First-principles data

Y2TeO6 in P321, No. 150 / r2SCAN / unit cell volume 369.1 Å³ / number of formula units Z 3
orthorhombic calcium titanium oxide in Pnma, No. 62 / r2SCAN+SOC / cell volume 222.8 Å³ / number of formula units Z 4 / volume per atom 11.14 Å³